Computed values

Calculations on CdCoF4 [Cmmm] (spins alternating (010) planes) with rSCAN yield a magnetization M of 0.00 μB per atom. Calculations on ZrTi2O6 [I-42d, no. 122] with r²SCAN yield a magnetization M of 0.00 μB per atom.